r2SCAN+D3(BJ) gives Ti2Ta2Se7Te in Pm a shortest Ta–neighbor distance in the first coordination shell of 2.593 Å and a longest Ta–neighbour distance in the first coordination sphere of 2.608 Å.